amorphous Ti62Nb24La14 oxide was studied in r²SCAN+rVV10 (remark: a learned potential made the glass; this method failed its lab check; its conductivities tend to be low), where its κAF at 600 K equals 1.16 W/m-K.
amorphous silicon lanthanum magnesium potassium oxide (La/(Si+La+Mg+K) = 0.11, Mg/(Si+La+Mg+K) = 0.08, K/(Si+La+Mg+K) = 0.06) was studied in r²SCAN+rVV10 (remark: a learned potential made the glass; this method failed its lab check; its conductivities tend to be low), where its κAF at 100 K equals 0.402 W/m-K, its κAF at 150 K equals 0.547 W/m-K, its κAF at 200 K equals 0.648 W/m-K, its κAF at 250 K equals 0.720 W/m-K, its κAF at 400 K equals 0.850 W/m-K and its κAF at 500 K equals 0.897 W/m-K.
amorphous Te-Se-Sb (37 at.% Se and 20 at.% Sb, balance Te) was studied in r²SCAN+rVV10 (remark: a learned potential made the glass; this method failed its lab check; its conductivities tend to be low), where its κAF at 600 K equals 0.152 W/m-K.
Within r²SCAN+rVV10, amorphous ZrTiO4 (remark: a learned potential made the glass; this method failed its lab check; its conductivities tend to be low) is found to have a κAF at 600 K of 1.30 W/m-K.
Within r²SCAN+rVV10, amorphous zinc aluminum oxide (Al/(Zn+Al) = 0.28) (remark: a learned potential made the glass; this method failed its lab check; its conductivities tend to be low) is found to have a κAF at 600 K of 0.849 W/m-K.
Within r²SCAN+rVV10, amorphous In81Zn12Al7 oxide (remark: a learned potential made the glass; this method failed its lab check; its conductivities tend to be low) is found to have a κAF at 600 K of 0.878 W/m-K.
amorphous SiZrON (28.4 at.% Si, 8 at.% Zr, 45.2 at.% O and 18.4 at.% N) was studied in r²SCAN+rVV10 (remark: a learned potential made the glass; this method failed its lab check; its conductivities tend to be low), where its κAF at 600 K equals 1.09 W/m-K.
amorphous Te-As-Ge (39 at.% As and 6 at.% Ge, balance Te) was studied in r²SCAN+rVV10 (remark: a learned potential made the glass; this method failed its lab check; its conductivities tend to be low), where its κAF at 100 K equals 0.122 W/m-K, its κAF at 150 K equals 0.127 W/m-K, its κAF at 200 K equals 0.129 W/m-K, its κAF at 250 K equals 0.130 W/m-K, its κAF at 400 K equals 0.131 W/m-K and its κAF at 500 K equals 0.131 W/m-K.
Within r²SCAN+rVV10, amorphous Ge-S-Sb-Se (23 at.% S, 21 at.% Sb and 12 at.% Se, balance Ge) (remark: a learned potential made the glass; this method failed its lab check; its conductivities tend to be low) is found to have a κAF at 600 K of 0.207 W/m-K.
Within r²SCAN+rVV10, amorphous Te-As-Ge (21 at.% As and 15 at.% Ge, balance Te) (remark: a learned potential made the glass; this method failed its lab check; its conductivities tend to be low) is found to have a κAF at 100 K of 0.123 W/m-K, a κAF at 150 K of 0.127 W/m-K, a κAF at 200 K of 0.129 W/m-K, a κAF at 250 K of 0.130 W/m-K, a κAF at 400 K of 0.131 W/m-K and a κAF at 500 K of 0.131 W/m-K.
amorphous tantalum hafnium silicon oxide (Ta0.8Hf0.13Si0.07O2.4) was studied in r²SCAN+rVV10 (remark: a learned potential made the glass; this method failed its lab check; its conductivities tend to be low), where its κAF at 600 K equals 0.794 W/m-K.
amorphous lanthanum titanium zirconium tantalum oxide (Ti/(La+Ti+Zr+Ta) = 0.25, Zr/(La+Ti+Zr+Ta) = 0.1, Ta/(La+Ti+Zr+Ta) = 0.05) was studied in r²SCAN+rVV10 (remark: a learned potential made the glass; this method failed its lab check; its conductivities tend to be low), where its κAF at 600 K equals 0.860 W/m-K.
Within r²SCAN+rVV10, amorphous Te-Se-Ge (29 at.% Se and 21 at.% Ge, balance Te) (remark: a learned potential made the glass; this method failed its lab check; its conductivities tend to be low) is found to have a κAF at 100 K of 0.118 W/m-K, a κAF at 150 K of 0.123 W/m-K, a κAF at 200 K of 0.125 W/m-K, a κAF at 250 K of 0.126 W/m-K, a κAF at 400 K of 0.127 W/m-K and a κAF at 500 K of 0.127 W/m-K.
Within r²SCAN+rVV10, amorphous Si61Al39 oxynitride with 42% N (remark: a learned potential made the glass; this method failed its lab check; its conductivities tend to be low) is found to have a κAF at 600 K of 1.53 W/m-K.
Within r²SCAN+rVV10, amorphous Te-S-Sn (31 at.% S and 7 at.% Sn, balance Te) (remark: a learned potential made the glass; this method failed its lab check; its conductivities tend to be low) is found to have a κAF at 600 K of 0.145 W/m-K.
amorphous Hf48Nb22La20Ba10 oxide was studied in r²SCAN+rVV10 (remark: a learned potential made the glass; this method failed its lab check; its conductivities tend to be low), where its κAF at 600 K equals 0.809 W/m-K.